{"formula": "Cd5S3SeTe", "sg": "R3m", "xc": "Stillinger-Weber (force field)", "volume of the unit cell (hexagonal axes) [Å³]": 811.1, "number of formula units Z": 3}